The (001) surface plane of monoclinic Sr5Ga6O14 (strontium gallium oxide) [P21/c] (terminated by a half-occupied layer of Sr, with Sr beneath, from the bulk band edges) was studied in DFT-r2SCAN, where its surface electron affinity equals -0.67 eV.
Within DFT-r2SCAN, rhombohedral B2BaO6Ru [R-3] is found to have a formation energy per atom of -2.32 eV atom⁻¹.
Within r²SCAN+SOC, tetragonal intermetallic ScMnRu2 [P4/mmm] is found to have a MAE density of 1.58 MJ/m³, a magnetic anisotropy ΔE of 0.58 meV per magnetic atom, a μ₀H_a of 6.8 T, a hardness parameter κ of 2.42, a theoretical limit of the magnetic energy product (BH)_max of 68 kJ/m³ and a spin magnetization μ₀M of 0.58 T.
orthorhombic TaFeSi (tantalum iron silicide) [Pnma] was studied in DFT-r2SCAN, where its DOS at EF with SOC equals 0.56 per eV per atom and its atomisation energy per atom including spin-orbit effects equals 6.12 eV atom⁻¹.
monoclinic intermetallic SrPdAu11 [C2/m] was studied in DFT-r2SCAN, where its formation energy per atom equals -0.24 eV atom⁻¹.
hexagonal intermetallic HfNbNi6 [P-6m2] was studied in DFT-r2SCAN, where its modulus of rigidity (G) equals 89.3 GPa, its tensile modulus equals 236 GPa, its Poisson's ratio equals 0.32, its density equals 10.5 g/cm3, its bulk modulus of elasticity equals 216 GPa and its AU equals 0.36.
Within r²SCAN with HSE06 band edges, a substitutional Ga impurity at the Ge site in rhombohedral GeI6K2O18 [R-3] is found to have a (0/−) charge transition level above the VBM of 0.87 eV and a (0/−) charge transition level below the CBM of 3.65 eV.
Within r²SCAN+U, FrNi(CO3)2 [R-3] is found to have a net spin moment of 0.10 μB/atom.
Within r²SCAN+rVV10, monoclinic C14H18N2O5Zn [C2/c] is found to have an electron effective mass parallel to the layers of 3.7 m0, an electron effective mass mn* (density of states) of 5.9 m0, a Nc at 300 K of 3.6e+20 cm^-3, an energy separation to the next conduction band of 0.44 eV, a hole effective mass mp* of 3.0 m0 and a hole mass mh along the layers of 2.0 m0.
KAmSe4 [P4/nbm] was studied in r²SCAN+rVV10, where its per-atom electron population of the occupied K(3p) states equals 6.0, its occupied K 3p band center relative to the Fermi level equals -13.73 eV, its per-atom electron population of the occupied Am(6d) states equals 2.0, its per-atom electron population of the occupied Am(5f) states equals 6.5, its occupied Am 5f band center relative to the Fermi level equals -0.61 eV and its per-atom electron population of the occupied Se(4p) states equals 4.4.
KCaBi [P4/nmm] was studied in mBJ, where its calculated difference between the lowest direct gap and the fundamental band gap in mBJ equals 0.14 eV.
Within DFT-HSE06, orthorhombic AlB3CaO7 [Cmme] is found to have a calculated minimum direct energy gap of 7.26 eV and a calculated E_gap with SO coupling of 7.26 eV.